Simulation summary

## Sr2Pd3O8 (space group R-3m), holes
r²SCAN+SOC results
remark: The undoped crystal's own electrons and holes change the coefficient by 10 μV/K or more up to 10¹⁸ per cm³ at 600 K and up to 10¹⁹ at 900 K, and the second set's often at heavier doping and lower temperature too. Those values, of which some even have their sign reversed, hang on the gap, and on giving electrons and holes the same relaxation time. r2SCAN usually makes a gap too narrow. HSE06 gives these bands a gap of 2.35 eV
max. power factor/τ (T = 300 K): 7.1 ×10¹⁰ W/(m K² s)
max. power factor/τ (T = 600 K): 13 ×10¹⁰ W/(m K² s)
max. power factor/τ (T = 900 K): 16 ×10¹⁰ W/(m K² s)

## NH₄CsF₂ (space group Pnma), electrons as charge carriers
HSE06+SOC results
max. power factor/τ (T = 300 K): 2.9 ×10¹⁰ W/(m K² s)
max. power factor/τ (T = 600 K): 8.5 ×10¹⁰ W/(m K² s)
max. power factor/τ (T = 900 K): 15 ×10¹⁰ W/(m K² s)

## CaH₄P₂O₈ (space group P-1), electrons as charge carriers
r²SCAN+SOC results
max. power factor/τ (T = 300 K): 3.0 ×10¹⁰ W/(m K² s)
max. power factor/τ (T = 600 K): 8.3 ×10¹⁰ W/(m K² s)
max. power factor/τ (T = 900 K): 15 ×10¹⁰ W/(m K² s)

## Li₂PtF₆ (space group P4₂/mnm), electrons as charge carriers
r²SCAN+SOC results
max. power factor/τ (T = 300 K): 33 ×10¹⁰ W/(m K² s)
max. power factor/τ (T = 600 K): 34 ×10¹⁰ W/(m K² s)
max. power factor/τ (T = 900 K): 30 ×10¹⁰ W/(m K² s)

## Dy2O3 (space group P-3m1), holes
hybrid DFT (HSE06) results
max. power factor/τ (T = 300 K): 14 ×10¹⁰ W/(m K² s)
max. power factor/τ (T = 600 K): 40 ×10¹⁰ W/(m K² s)
max. power factor/τ (T = 900 K): 64 ×10¹⁰ W/(m K² s)

## LaP₂ (space group Cc), electrons as charge carriers
r²SCAN+SOC results
remark: The undoped crystal's own electrons and holes change the coefficient by 10 μV/K or more up to 10¹⁸ per cm³ at 900 K, and the second set's often at heavier doping and lower temperature too. Those values hang on the gap, and on giving electrons and holes the same relaxation time. r2SCAN usually makes a gap too narrow. HSE06 gives these bands a gap of 1.02 eV
max. power factor/τ (T = 300 K): 3.5 ×10¹⁰ W/(m K² s)
max. power factor/τ (T = 600 K): 10 ×10¹⁰ W/(m K² s)
max. power factor/τ (T = 900 K): 17 ×10¹⁰ W/(m K² s)

## CeHf3O8 (space group P1), electrons
HSE06+SOC results
remark: The electrons are so heavy that they may hop rather than move in bands, which the calculation assumes
max. power factor/τ (T = 300 K): 1.3 ×10¹⁰ W/(m K² s)
max. power factor/τ (T = 600 K): 0.91 ×10¹⁰ W/(m K² s)
max. power factor/τ (T = 900 K): 0.68 ×10¹⁰ W/(m K² s)

## NaCl-type HoN, hole transport
hybrid DFT (HSE06) results
max. power factor/τ (T = 300 K): 11 ×10¹⁰ W/(m K² s)
max. power factor/τ (T = 600 K): 33 ×10¹⁰ W/(m K² s)
max. power factor/τ (T = 900 K): 82 ×10¹⁰ W/(m K² s)

## Y2Mo4O15 (space group P21/c), electrons
HSE06+SOC results
max. power factor/τ (T = 300 K): 3.2 ×10¹⁰ W/(m K² s)

## Ba(BrO₃)₂ (space group C2/c), electrons as charge carriers
r²SCAN+SOC results
max. power factor/τ (T = 300 K): 15 ×10¹⁰ W/(m K² s)
max. power factor/τ (T = 600 K): 25 ×10¹⁰ W/(m K² s)
max. power factor/τ (T = 900 K): 32 ×10¹⁰ W/(m K² s)

## Cd₄Te₃Se (space group P-43m), electrons as charge carriers
HSE06+SOC results
max. power factor/τ (T = 300 K): 1.2 ×10¹⁰ W/(m K² s)
max. power factor/τ (T = 600 K): 3.4 ×10¹⁰ W/(m K² s)
max. power factor/τ (T = 900 K): 6.1 ×10¹⁰ W/(m K² s)

## HoNbO₄ (space group C2/c), hole transport
hybrid DFT (HSE06) results
max. power factor/τ (T = 300 K): 9.7 ×10¹⁰ W/(m K² s)
max. power factor/τ (T = 600 K): 25 ×10¹⁰ W/(m K² s)
max. power factor/τ (T = 900 K): 34 ×10¹⁰ W/(m K² s)

## BiInSe₂ (space group R3m), electrons as charge carriers
r²SCAN+SOC results
remark: The undoped crystal's own electrons and holes change the coefficient by 10 μV/K or more up to 10¹⁸ per cm³ at 300 K, up to 10¹⁹ at 600 K and up to 10²⁰ at 900 K, and the second set's often at heavier doping and lower temperature too. Those values, of which some even have their sign reversed, hang on the gap, and on giving electrons and holes the same relaxation time. r2SCAN usually makes a gap too narrow. HSE06 gives these bands a gap of 0.20 eV
max. power factor/τ (T = 300 K): 11 ×10¹⁰ W/(m K² s)
max. power factor/τ (T = 600 K): 38 ×10¹⁰ W/(m K² s)
max. power factor/τ (T = 900 K): 68 ×10¹⁰ W/(m K² s)

## Mg₂HgTe₃ (space group Cc), electrons as charge carriers
HSE06+SOC results
max. power factor/τ (T = 300 K): 2.4 ×10¹⁰ W/(m K² s)
max. power factor/τ (T = 600 K): 9.1 ×10¹⁰ W/(m K² s)
max. power factor/τ (T = 900 K): 19 ×10¹⁰ W/(m K² s)

## InPSe₃S (space group P1), electrons as charge carriers
r²SCAN+SOC results
max. power factor/τ (T = 300 K): 4.3 ×10¹⁰ W/(m K² s)
max. power factor/τ (T = 600 K): 15 ×10¹⁰ W/(m K² s)
max. power factor/τ (T = 900 K): 27 ×10¹⁰ W/(m K² s)

## Li₂PtO₃ (space group C2/m), hole transport
HSE06+SOC results
max. power factor/τ (T = 300 K): 27 ×10¹⁰ W/(m K² s)
max. power factor/τ (T = 600 K): 28 ×10¹⁰ W/(m K² s)
max. power factor/τ (T = 900 K): 25 ×10¹⁰ W/(m K² s)

## CsLaS₂ (space group R-3m), electrons as charge carriers
r²SCAN+SOC results
max. power factor/τ (T = 300 K): 11 ×10¹⁰ W/(m K² s)
max. power factor/τ (T = 600 K): 31 ×10¹⁰ W/(m K² s)
max. power factor/τ (T = 900 K): 53 ×10¹⁰ W/(m K² s)

## ZnGaSnSb₃ (space group Imm2), hole transport
r²SCAN+SOC results
remark: The undoped crystal's own electrons and holes change the coefficient by 10 μV/K or more up to 10¹⁹ per cm³ at 300 K, up to 10²⁰ at 600 K and up to 10²⁰ at 900 K, and the second set's often at heavier doping and lower temperature too. Those values, of which some even have their sign reversed, hang on the gap, and on giving electrons and holes the same relaxation time. r2SCAN can close a real gap
max. power factor/τ (T = 300 K): 4.1 ×10¹⁰ W/(m K² s)
max. power factor/τ (T = 600 K): 15 ×10¹⁰ W/(m K² s)
max. power factor/τ (T = 900 K): 30 ×10¹⁰ W/(m K² s)

## Sr(BF4)2 (space group P-3m1), holes
r²SCAN+SOC results
remark: The holes are so heavy that they may hop rather than move in bands, which the calculation assumes
max. power factor/τ (T = 300 K): 12 ×10¹⁰ W/(m K² s)
max. power factor/τ (T = 600 K): 14 ×10¹⁰ W/(m K² s)
max. power factor/τ (T = 900 K): 13 ×10¹⁰ W/(m K² s)

## ZnScF₅ (space group C2/c), electrons as charge carriers
HSE06+SOC results
max. power factor/τ (T = 300 K): 3.5 ×10¹⁰ W/(m K² s)
max. power factor/τ (T = 600 K): 10 ×10¹⁰ W/(m K² s)
max. power factor/τ (T = 900 K): 16 ×10¹⁰ W/(m K² s)

## RhAsS₄ (space group C2/m), hole transport
r²SCAN+SOC results
remark: The undoped crystal's own electrons and holes change the coefficient by 10 μV/K or more up to 10¹⁹ per cm³ at 900 K, and the second set's often at heavier doping and lower temperature too. Those values hang on the gap, and on giving electrons and holes the same relaxation time. r2SCAN usually makes a gap too narrow. HSE06 gives these bands a gap of 1.41 eV
max. power factor/τ (T = 300 K): 37 ×10¹⁰ W/(m K² s)
max. power factor/τ (T = 600 K): 65 ×10¹⁰ W/(m K² s)
max. power factor/τ (T = 900 K): 79 ×10¹⁰ W/(m K² s)

## Y2ScIn3Se6 (space group C2/m), electrons
r²SCAN+SOC results
remark: The undoped crystal's own electrons and holes change the coefficient by 10 μV/K or more up to 10¹⁸ per cm³ at 600 K and up to 10¹⁹ at 900 K, and the second set's often at heavier doping and lower temperature too. Those values, of which some even have their sign reversed, hang on the gap, and on giving electrons and holes the same relaxation time. r2SCAN usually makes a gap too narrow. HSE06 gives these bands a gap of 0.95 eV
max. power factor/τ (T = 300 K): 25 ×10¹⁰ W/(m K² s)
max. power factor/τ (T = 600 K): 41 ×10¹⁰ W/(m K² s)
max. power factor/τ (T = 900 K): 53 ×10¹⁰ W/(m K² s)

## CaVF7 (space group P21/m), holes
r²SCAN+SOC results
remark: The holes are so heavy that they may hop rather than move in bands, which the calculation assumes
max. power factor/τ (T = 300 K): 9.4 ×10¹⁰ W/(m K² s)
max. power factor/τ (T = 600 K): 9.8 ×10¹⁰ W/(m K² s)
max. power factor/τ (T = 900 K): 8.8 ×10¹⁰ W/(m K² s)

## ZnP (space group Pbca), electrons as charge carriers
HSE06+SOC results
max. power factor/τ (T = 300 K): 21 ×10¹⁰ W/(m K² s)
max. power factor/τ (T = 600 K): 55 ×10¹⁰ W/(m K² s)
max. power factor/τ (T = 900 K): 93 ×10¹⁰ W/(m K² s)

## RhSiTe (space group P2₁/c), hole transport
HSE06+SOC results
max. power factor/τ (T = 300 K): 26 ×10¹⁰ W/(m K² s)
max. power factor/τ (T = 600 K): 69 ×10¹⁰ W/(m K² s)
max. power factor/τ (T = 900 K): 100 ×10¹⁰ W/(m K² s)

## C₄H₆ClLiO₆ (space group P-1), hole transport
r²SCAN+SOC results
remark: The holes are so heavy that they may hop rather than move in bands, which the calculation assumes
max. power factor/τ (T = 300 K): 3.8 ×10¹⁰ W/(m K² s)
max. power factor/τ (T = 600 K): 3.1 ×10¹⁰ W/(m K² s)
max. power factor/τ (T = 900 K): 2.5 ×10¹⁰ W/(m K² s)

## GaNbO4 (space group C2/m), electrons
HSE06+SOC results
max. power factor/τ (T = 300 K): 14 ×10¹⁰ W/(m K² s)
max. power factor/τ (T = 600 K): 31 ×10¹⁰ W/(m K² s)
max. power factor/τ (T = 900 K): 45 ×10¹⁰ W/(m K² s)

## Sr₂TaN₃ (space group Cmc2₁), electrons as charge carriers
HSE06+SOC results
max. power factor/τ (T = 300 K): 4.4 ×10¹⁰ W/(m K² s)
max. power factor/τ (T = 600 K): 13 ×10¹⁰ W/(m K² s)
max. power factor/τ (T = 900 K): 25 ×10¹⁰ W/(m K² s)

## elpasolite Rb₂NaYF₆, hole transport
r²SCAN+SOC results
remark: The holes are so heavy that they may hop rather than move in bands, which the calculation assumes
max. power factor/τ (T = 300 K): 27 ×10¹⁰ W/(m K² s)
max. power factor/τ (T = 600 K): 27 ×10¹⁰ W/(m K² s)
max. power factor/τ (T = 900 K): 25 ×10¹⁰ W/(m K² s)

## SrMgF₄ (space group Cmcm), electrons as charge carriers
r²SCAN+SOC results
max. power factor/τ (T = 300 K): 3.2 ×10¹⁰ W/(m K² s)
max. power factor/τ (T = 600 K): 8.8 ×10¹⁰ W/(m K² s)
max. power factor/τ (T = 900 K): 16 ×10¹⁰ W/(m K² s)

## half-Heusler DyAuPb, electrons as charge carriers
hybrid DFT (HSE06) results
max. power factor/τ (T = 300 K): 16 ×10¹⁰ W/(m K² s)
max. power factor/τ (T = 600 K): 38 ×10¹⁰ W/(m K² s)
max. power factor/τ (T = 900 K): 64 ×10¹⁰ W/(m K² s)

## Ag2GeS3 (space group Imm2), holes
HSE06+SOC results
max. power factor/τ (T = 300 K): 9.8 ×10¹⁰ W/(m K² s)
max. power factor/τ (T = 600 K): 20 ×10¹⁰ W/(m K² s)
max. power factor/τ (T = 900 K): 26 ×10¹⁰ W/(m K² s)